monoclinic CrWPt2 intermetallic [No. 12]
functional: r2SCAN meta-GGA
remark: doubtful
cell volume (8 atoms): 119.2 Å³

AuSn4 [Ccce]
functional: vdW-DF-C09
volume of the unit cell (Z = 4): 512.3 Å³
volume per atom: 25.61 Å³

Cd(SeCN)2 [P21/c]
functional: r2SCAN meta-GGA
conventional cell volume: 294.4 Å³
number of formula units Z: 2
volume per atom: 21.03 Å³

rhombohedral Ni2CuAl5 intermetallic [No. 160]
functional: r2SCAN meta-GGA
volume of the unit cell (hexagonal axes, Z = 3): 326.2 Å³

monoclinic GeSiO4 [No. 5]
functional: rigid-ion Morse (force field)
cell volume: 423.3 Å³
number of formula units Z: 4

tetragonal ordered Sn0.5Si0.5O2 [No. 109]
functional: PET-MAD-S 1.6+D3(BJ) (machine-learned potential)
unit cell volume: 237.2 Å³
number of atoms in the cell: 24

SnSi3 [Imm2]
functional: HSE06 hybrid DFT
conventional cell volume (16 atoms): 372.8 Å³
volume per atom: 23.30 Å³

K2GeTe4 [P21/c]
functional: r2SCAN+rVV10
cell volume: 1027 Å³
number of atoms in the cell: 28

rhombohedral Ni4AgCuAl2 intermetallic [No. 166]
functional: DFT (PBEsol)
cell volume (hexagonal axes): 286.4 Å³
number of atoms in the cell: 24

monoclinic ordered Ba0.5Sr0.5In2O4 [No. 6]
functional: HISS+SOC
cell volume V (14 atoms): 209.2 Å³

orthorhombic BaPbZrNbO6 [No. 25]
functional: DFT (PBE)
volume of the unit cell (Z = 1): 144.4 Å³
volume per atom: 14.44 Å³

orthorhombic Lu3Y2Ge3 (lutetium yttrium germanide) [No. 38]
functional: r2SCAN meta-GGA
volume of the conventional unit cell (32 atoms): 757.4 Å³

monoclinic ordered Sc0.75Al0.25N [No. 12]
functional: r2SCAN meta-GGA
cell volume V (16 atoms): 170.3 Å³

triclinic MoWC2 (molybdenum tungsten carbide) [No. 2]
functional: DFT (PBEsol)
volume of the conventional unit cell: 87.06 Å³
number of formula units Z: 2

AlSnO(BO3) [Pnma]
functional: r2SCAN+rVV10
volume of the unit cell (Z = 4): 321.2 Å³
volume per atom: 11.47 Å³

hexagonal NbSTe [No. 187]
functional: optB86b-vdW
unit cell volume (6 atoms): 134.9 Å³

monoclinic Ti2ZrMoC4 (titanium zirconium molybdenum carbide) [No. 12]
functional: MACE-MPA-0 (machine-learned potential)
conventional cell volume (Z = 2): 175.4 Å³
volume per atom: 10.96 Å³

orthorhombic ZnSO4 [No. 33]
functional: HSE06 hybrid DFT
conventional cell volume (24 atoms): 291.4 Å³

orthorhombic CuScO2 (copper scandium oxide) [No. 43]
functional: DFT (PBEsol)
unit-cell volume (Z = 8): 521.8 Å³
volume per atom: 16.30 Å³

triclinic Cu2Zn3(PO4)4 [No. 1]
functional: r2SCAN+U
unit cell volume: 286.2 Å³
number of formula units Z: 1
volume per atom: 11.45 Å³

monoclinic V(AsO4)F [No. 15]
functional: r2SCAN+U+rVV10
unit-cell volume (Z = 4): 354.8 Å³

RbSrBiBr6 [P312]
functional: DFT (PBEsol)
conventional cell volume (Z = 1): 366.8 Å³

trigonal PtZn2 intermetallic [No. 164]
functional: PBEsol+SOC
unit cell volume (Z = 1): 42.92 Å³

Sc4Co2NiZn [R-3m]
functional: DFT (PBEsol)
volume of the conventional unit cell (hexagonal axes): 371.8 Å³
number of formula units Z: 3